Computed values

MnCdO$_2$ (space group C2/m), start: HSE06 by G0W0 from HSE06 => G₀W₀(HSE06) fundamental gap 1.68 eV, minimum direct quasiparticle gap within a single spin channel (G_0W_0, HSE06 starting point) 1.85 eV, CBM spin splitting ΔE$_{CBM}$ (G₀W₀/HSE06) 0.00 eV, splitting between majority- and minority-spin valence band edges in HSE06-based G0W0 0.00 eV
VO (space group Pmmn), start: HSE06 by G0W0 from HSE06 => G₀W₀(HSE06) fundamental gap 3.32 eV, minimum direct quasiparticle gap within a single spin channel (G_0W_0, HSE06 starting point) 3.73 eV, CBM spin splitting ΔE$_{CBM}$ (G₀W₀/HSE06) 0.00 eV, splitting between majority- and minority-spin valence band edges in HSE06-based G0W0 0.00 eV
Mn$_2$K$_3$P$_2$F (space group I4/mmm), start: HSE06 by G0W0 from HSE06 => G₀W₀(HSE06) fundamental gap 1.62 eV, minimum direct quasiparticle gap within a single spin channel (G_0W_0, HSE06 starting point) 1.62 eV, CBM spin splitting ΔE$_{CBM}$ (G₀W₀/HSE06) 0.00 eV, splitting between majority- and minority-spin valence band edges in HSE06-based G0W0 0.00 eV
FeVB$_2$O$_6$ (space group R$\bar{3}$), start: HSE06 by G0W0 from HSE06 => G₀W₀(HSE06) fundamental gap 3.13 eV, minimum direct quasiparticle gap within a single spin channel (G_0W_0, HSE06 starting point) 3.29 eV, CBM spin splitting ΔE$_{CBM}$ (G₀W₀/HSE06) 1.81 eV, splitting between majority- and minority-spin valence band edges in HSE06-based G0W0 1.60 eV
LiAgCrF6 (space group C2), start: HSE06 by G0W0 from HSE06 => G₀W₀(HSE06) fundamental gap 2.18 eV, minimum direct quasiparticle gap within a single spin channel (G_0W_0, HSE06 starting point) 2.20 eV, splitting between majority- and minority-spin valence band edges in HSE06-based G0W0 1.83 eV